First-principles data

According to HSE06 with spin–orbit coupling, p-type conduction in octalithium silicate (Li8SiO6) in P6_3cm (remark: The holes are so heavy that they may hop rather than move in bands, which the calculation assumes) has a peak τ-scaled power factor σS²/τ at 300 K of 14 ×10¹⁰ W/(m K² s), a peak τ-scaled power factor σS²/τ at 600 K of 18 ×10¹⁰ W/(m K² s) and a peak τ-scaled power factor σS²/τ at 900 K of 19 ×10¹⁰ W/(m K² s).

According to HSE06 with spin–orbit coupling, n-type carriers in BaSi7P10 in P1 has a largest ratio of power factor to scattering time at 300 K with a thermopower of at least 100 μV/K in magnitude of 8.3 ×10¹⁰ W/(m K² s).

According to HSE06 with spin–orbit coupling, p-type conduction in MgHgSn2P4 in I-4 has a peak τ-scaled power factor σS²/τ at 300 K of 13 ×10¹⁰ W/(m K² s), a peak τ-scaled power factor σS²/τ at 600 K of 42 ×10¹⁰ W/(m K² s) and a peak τ-scaled power factor σS²/τ at 900 K of 72 ×10¹⁰ W/(m K² s).

According to HSE06 hybrid DFT, n-type carriers in HoD3-type thulium trihydride has a peak τ-scaled power factor σS²/τ at 300 K of 2.6 ×10¹⁰ W/(m K² s), a peak τ-scaled power factor σS²/τ at 600 K of 7.2 ×10¹⁰ W/(m K² s) and a peak τ-scaled power factor σS²/τ at 900 K of 13 ×10¹⁰ W/(m K² s).

At the HSE06 with spin–orbit coupling level, n-type carriers in cesium bismuthide (Cs3Bi) in Fm-3m shows a peak τ-scaled power factor σS²/τ at 300 K of 1.4 ×10¹⁰ W/(m K² s), a peak τ-scaled power factor σS²/τ at 600 K of 4.3 ×10¹⁰ W/(m K² s) and a peak τ-scaled power factor σS²/τ at 900 K of 11 ×10¹⁰ W/(m K² s).

At the HSE06 with spin–orbit coupling level, p-type conduction in barium metavanadate (BaV2O6) in P-31m shows a peak τ-scaled power factor σS²/τ at 300 K of 8.4 ×10¹⁰ W/(m K² s), a peak τ-scaled power factor σS²/τ at 600 K of 24 ×10¹⁰ W/(m K² s) and a peak τ-scaled power factor σS²/τ at 900 K of 36 ×10¹⁰ W/(m K² s).

At the r2SCAN with spin–orbit coupling level, p-type conduction in YAgTe2 in P-42_1m (remark: The undoped crystal's own electrons and holes change the coefficient by 10 μV/K or more up to 10¹⁸ per cm³ at 900 K, and the second set's often at heavier doping and lower temperature too. Those values hang on the gap, and on giving electrons and holes the same relaxation time. r2SCAN usually makes a gap too narrow. HSE06 gives these bands a gap of 1.38 eV) shows a largest ratio of power factor to scattering time at 300 K with a thermopower of at least 100 μV/K in magnitude of 6.0 ×10¹⁰ W/(m K² s) and a largest ratio of power factor to scattering time at 600 K with a thermopower of at least 100 μV/K in magnitude of 21 ×10¹⁰ W/(m K² s).

According to HSE06 with spin–orbit coupling, p-type conduction in SrGa2B2O7 in Cmcm has a peak τ-scaled power factor σS²/τ at 300 K of 16 ×10¹⁰ W/(m K² s), a peak τ-scaled power factor σS²/τ at 600 K of 25 ×10¹⁰ W/(m K² s) and a peak τ-scaled power factor σS²/τ at 900 K of 27 ×10¹⁰ W/(m K² s).